Computed values

TaAg3 in Pm-3m
functional: r²SCAN
remark: without LO-TO splitting
highest optical phonon frequency at Γ: 134 cm^-1

Na2NiFeO4 in P2/m
functional: r²SCAN
calculated density: 4.66 g/cm³
energy relative to competing phases: 39 meV atom⁻¹
crystal binding energy relative to isolated atoms: 4.42 eV atom⁻¹
electronic DOS g(EF): 0.10 per eV per atom

rock-salt tantalum carbide in Fm-3m, cubic, +2.4% strain applied along the [001] axis
functional: GGA-PBE
basal-plane resistivity scaling figure of merit (ρ0λ): 7.114 10⁻¹⁶ Ω m²
product of resistivity and electron mean free path along the c direction: 7.322 10⁻¹⁶ Ω m²
energy relative to the unstrained structure: 11.05 meV atom⁻¹
uniaxial tensile stress (negative in compression): 13.63 GPa

Ga7Zn2Pd4Li5 in C2/m, monoclinic
functional: a learned potential, Reuss's bound at 300 K, on a structure that the potential relaxed and DFT didn't
MLIP-predicted bulk modulus (Reuss average) at 300 K: 80.9 GPa